Simulation summary

With PET-OMat-S (machine-learned potential), we obtain for ZrLi2P2 (space group P-3m1) a cell volume V of 85.45 Å³ and a number of formula units Z of 1.

Calculations on Mg2Pb3S3Se2 (space group R-3m) with r²SCAN+SOC yield a unit cell volume (hexagonal axes) of 721.9 Å³, a number of formula units Z of 3 and a volume per atom of 24.06 Å³.

With rMS-RPBEl, we obtain for RuZr6Te2 (space group P-62m) a conventional cell volume of 194.2 Å³ and a number of atoms in the cell of 9.

With DFT (PBEsol), we obtain for Ga2InBP3Sb (space group Amm2) a unit-cell volume (16 atoms) of 332.6 Å³.

Calculations on Nb5CsO13 (space group P21/m) with r2SCAN meta-GGA yield a conventional cell volume of 604.6 Å³, a number of formula units Z of 2 and a volume per atom of 15.91 Å³.

Calculations on Co3Fe (space group Pmmm) with PET-OMat-S (machine-learned potential) yield a cell volume (Z = 1) of 44.30 Å³.

Calculations on Ni9O14 (space group P-1) with r²SCANh yield a unit cell volume (Z = 1) of 208.6 Å³.

With HSE06 hybrid DFT, we obtain for AlCo2Ta2As (space group Fdd2) a unit cell volume (Z = 8) of 721.7 Å³.

With DFT (PBE), we obtain for Mo2GeSn (space group P3m1) a unit cell volume of 82.54 Å³, a number of formula units Z of 1 and a volume per atom of 20.64 Å³.

With DFT (PBEsol), we obtain for NiCoZr4 (space group I422) a cell volume (12 atoms) of 211.3 Å³ and a volume per atom of 17.61 Å³.

With PBE+D4, we obtain for Cd2SeTe (space group R3m) a unit cell volume (hexagonal axes) of 377.9 Å³, a number of atoms in the cell of 12 and a volume per atom of 31.49 Å³.

With DFT (PBEsol), we obtain for Al4NP3 (space group R3m) a unit cell volume (hexagonal axes) of 426.5 Å³ and a number of formula units Z of 3.

With DFT (PBEsol), we obtain for ordered Mg0.25Zn0.75Se0.5S0.25Te0.25 (space group Pm) a volume of the unit cell of 190.4 Å³ and a number of atoms in the cell of 8.

Calculations on thortveitite-type Zn2P2O7 with DFT (PBE) yield a unit cell volume of 246.8 Å³ and a number of formula units Z of 2.

Calculations on AlSc4N5 (space group R-3m) with r2SCAN meta-GGA yield a cell volume V (hexagonal axes) of 324.7 Å³, a number of atoms in the cell of 30 and a volume per atom of 10.82 Å³.

With SG4, we obtain for Ag2CdPbTe4 (space group I-42m) a conventional cell volume (Z = 2) of 537.1 Å³.

Calculations on Au7Zn (space group I4/mmm) with r2SCAN meta-GGA yield a unit cell volume (16 atoms) of 273.8 Å³.

Calculations on ordered Hf0.5Zr0.5O2 (space group P21/m) with SevenNet-l3i5 (machine-learned potential) yield a unit cell volume of 138.2 Å³ and a number of atoms in the cell of 12.

With r²SCAN+rVV10, we obtain for Rb2Si2O5 (space group P21/c) a cell volume V (Z = 4) of 610.6 Å³.

With r2SCAN meta-GGA, we obtain for GaCo2Hf2 (space group P4/mbm) a cell volume V (Z = 2) of 158.3 Å³.

With HSE06 hybrid DFT, we obtain for CoSr2BaSi2O8 (space group P-3m1) a cell volume V (Z = 1) of 184.9 Å³ and a volume per atom of 13.21 Å³.

Calculations on A15 OsMo3 (space group Pm-3n) with OFR2 yield a unit cell volume (8 atoms) of 121.3 Å³.

Calculations on CdIn2SnP4 (space group I-42m) with r2SCAN meta-GGA yield a unit cell volume (Z = 2) of 410.0 Å³ and a volume per atom of 25.62 Å³.

With SevenNet-l3i5 (machine-learned potential), we obtain for ScNb2Si2 (space group P4/mbm) a volume of the unit cell of 169.3 Å³ and a number of atoms in the cell of 10.